Task: estimate the PBEsol on HSE06 bands + spin-orbit coupling result for BeCdSe2 in P-4m2 (+0.5% biaxial strain in the (001) plane).
Answer: orientation-averaged electron mobility at 300 K 477.0 cm²/Vs, average electron mobility μe parallel to the strain plane at 300 K 481.0 cm²/Vs, mobility of electrons along the normal to the strained plane at T = 300 K 469.1 cm²/Vs, μh (300 K, directional average) 105.8 cm²/Vs, average hole mobility in the strained plane at 300 K 116.7 cm²/Vs and hole mobility μh normal to the plane of strain at 300 K 83.94 cm²/Vs